Simulation summary

Hf₂ZrS (space group Cmcm, orthorhombic) / r2SCAN / calculated bandgap: 0.00 eV
chalcopyrite ZnSnAs₂ (space group I-42d, tetragonal), temperature: 300 K / r2SCAN+rVV10 / third-order anharmonic force in classically sampled thermal configurations as a percent of the harmonic force: 18 / percentage share of four-phonon interactions in the scattering of heat-conducting phonons: 12 / percentage of lattice thermal conductivity from wave-like tunnelling: 1
wolframite-type MgMoO4 (space group P2/c) / PET-OMAD-S (machine-learned potential) / lowest optical phonon frequency at Γ (imaginary shown as negative): 106.5 cm^-1
Ba₄CrTiS₈ (space group Pmc2₁, orthorhombic) / r2SCAN / compression modulus: 36 GPa